Calculated properties

LaPtAlSi2 in I4mm, (100) surface, 8.7 Å film by DFT-HSE06 => calculated bandgap 0.0 eV
triclinic C₁₅H₁₆O₂S in P-1 by DFT-HSE06 => calculated bandgap 2.9 eV
monoclinic CoPdNi(100) in C2/m, slab thickness = 10.6 Å by DFT-HSE06 => calculated bandgap 0.0 eV
rhombohedral YCuO₃ in R-3c, (0001) in-plane biaxial strain of +0.8% by HSE12s => calculated bandgap 0.0 eV
hexagonal BaAgBi in P6₃/mmc, (11-20) in-plane biaxial strain of -3% by PBE0 (remark: doubtful: the k-points may have missed a band edge, or a crossing of bands) => calculated bandgap 0.5 eV
triclinic C₄H₉NOS₂ in P-1 by r2SCAN+rVV10 => calculated bandgap 4.6 eV
tetragonal LaRh₂GeP in P4/nmm by DFT-r2SCAN => calculated bandgap 0.0 eV
orthorhombic barium nickel trioxide (BaNiO₃) in Pnma by DFT-HSE06 => calculated bandgap 3.4 eV
tetragonal TlCuF₃(100) in I4/mcm, slab thickness = 11.9 Å by DFT (LDA) => calculated bandgap 0.0 eV
wurtzite ZnS in P63mc by DD-RSH-CAM with spin-orbit coupling => calculated bandgap 4.0 eV; vs expt.: band gap 3.91 eV (2H, 2 K, gap at Gamma)
monoclinic K₂SrMgCl₆ in P2₁/c by r2SCAN+rVV10 => calculated bandgap 6.1 eV
tetragonal PZT 75/25 (Pb₄Zr₃TiO₁₂) in I4mm by r2SCANh => calculated bandgap 3.3 eV